crystal & space group & functional & remark & result \\
\hline
HfZr2Ag & P4/mmm, no. 123 & DFT (PBEsol) & doubtful & Drude plasma energy (along c) 2.907 eV; resistivity times mean free path, ρλ (along c) 26.06 10⁻¹⁶ Ω m² \\
TiAu3In2 & P4/mmm, no. 123 & DFT (PBEsol) & - & Drude plasma energy (along c) 4.459 eV; resistivity times mean free path, ρλ (mean over directions) 13.02 10⁻¹⁶ Ω m²; resistivity times mean free path, ρλ (in the basal plane) 12.00 10⁻¹⁶ Ω m²; resistivity times mean free path, ρλ (along c) 15.68 10⁻¹⁶ Ω m²; Poisson's ratio (Hill average) 0.440; longitudinal speed of sound in a polycrystal 3.181 km/s \\